Q: What does HSE06 give for IrCs2Cl5F (I4mm, #107)?
A: The largest sphere-integrated Ir moment magnitude is 0.51 Bohr magnetons.